Computed values

With LDA, we obtain for Ba<sub>4</sub>SO<sub>3</sub> in Pm-3m a calculated E<sub>g</sub> of 1.71 eV.
Calculations on Li2SiO3 in Cmc21 with DD-r2SCANH yield a calculated E<sub>g</sub> of 9.62 eV.